Simulation summary

According to G₀W₀@HSE06 with spin-orbit coupling, Zn3SnO [Pm-3m] (start: HSE06) has a margin of the class by G0W0 of 3.83 eV, an inversion energy by G0W0 (negative if inverted) of -3.93 eV and a lasting inversion energy by G0W0 of -3.83 eV.